We ran r2SCAN+rVV10 on La₄Ga₆O₁₅ (lanthanum gallium oxide) (space group No. 46) and found that its cell volume is 1343 Å³ and its number of atoms in the cell is 100.

When Ru₂RhAgAl₄ intermetallic (space group No. 166) is calculated with SevenNet-0 (machine-learned potential), the cell volume (hexagonal axes) is 337.2 Å³, the number of atoms in the cell is 24 and the volume per atom is 14.05 Å³.

We ran r2SCAN+U+rVV10 on Cs₃KCo₂Br₈ (cesium potassium cobalt bromide) (space group No. 164) and found that its cell volume is 528.5 Å³ and its number of formula units Z is 1.

We ran PBEsol on MnFePdNi₅ intermetallic (space group No. 38) and found that its cell volume is 181.4 Å³ and its number of atoms in the cell is 16.

We ran PBEsol on MgCdNb2S7 (space group C2) and found that its cell volume is 541.1 Å³ and its number of atoms in the cell is 22.

When AsCu₃MoSe₃ (space group No. 28) is calculated with r2SCAN, the cell volume is 348.3 Å³, the number of formula units Z is 2 and the volume per atom is 21.77 Å³.

When MgGa5P4 (space group R3m) is calculated with GFN1-xTB (tight binding), the cell volume (hexagonal axes, Z = 3) is 741.6 Å³.

When C₇Ge₅ (space group No. 8) is calculated with PBEsol, the cell volume (24 atoms) is 293.7 Å³.

We ran r2SCAN+rVV10 on AgReO4 (space group I41/a) and found that its cell volume is 323.3 Å³ and its number of atoms in the cell is 24.

We ran PBEsol on In5GaAlN7 (space group R3m) and found that its cell volume (hexagonal axes, 42 atoms) is 483.3 Å³.

When BaIrV₂O₈ (barium iridium vanadium oxide) (space group No. 147) is calculated with r2SCAN, the cell volume is 176.8 Å³, the number of atoms in the cell is 12 and the volume per atom is 14.73 Å³.

We ran PBEsol on ScGeTe (space group P4/nmm) and found that its cell volume is 127.6 Å³ and its number of atoms in the cell is 6.

We ran r2SCAN on Ba₃Mg₃Zn₂ intermetallic (space group No. 63) and found that its cell volume (32 atoms) is 1056 Å³.

When Ca₂N₄SeSr₆ (space group No. 160) is calculated with r2SCAN, the cell volume (hexagonal axes, Z = 3) is 1044 Å³ and the volume per atom is 26.76 Å³.

When Tl₂CuCoCl₆ (thallium copper cobalt chloride) (space group No. 87) is calculated with r2SCAN+U, the cell volume is 476.4 Å³, the number of formula units Z is 2 and the volume per atom is 23.82 Å³.

We ran r2SCAN on B₄Hf₂NZr (space group No. 166) and found that its cell volume (hexagonal axes) is 251.8 Å³ and its number of formula units Z is 3.

We ran PBEsol on As₂GeO₈Sr (space group No. 12) and found that its cell volume (Z = 2) is 315.2 Å³ and its volume per atom is 13.13 Å³.

We ran HSE12s on P₄SbY₅ (space group No. 71) and found that its cell volume is 482.3 Å³, its number of formula units Z is 2 and its volume per atom is 24.12 Å³.

When TiIrCuAl₅ intermetallic (space group No. 156) is calculated with PET-OMAD-S (machine-learned potential), the cell volume is 121.8 Å³ and the number of formula units Z is 1.

We ran LDA on PtTe₂ (platinum telluride) (space group No. 164) and found that its cell volume (Z = 1) is 72.48 Å³ and its volume per atom is 24.16 Å³.

We ran r2SCAN+rVV10 on SrInBi (space group P4/nmm) and found that its cell volume (6 atoms) is 215.8 Å³ and its volume per atom is 35.97 Å³.

We ran rev-vdW-DF2 on C₃PbSi₃Sn (space group No. 156) and found that its cell volume is 122.0 Å³ and its number of formula units Z is 1.

When WC-type NNb is calculated with PBEsol, the cell volume is 21.32 Å³ and the number of formula units Z is 1.

When double perovskite O₆ScSr₂Ta (space group No. 14) is calculated with r2SCAN, the cell volume (Z = 2) is 262.0 Å³.